Simulation summary

Co<sub>4</sub>AgNb (space group F-43m) (on the lattice of NbAgCu4) was studied in DFT (PBEsol), where its total magnetic moment per atom equals 0.7 μB/atom.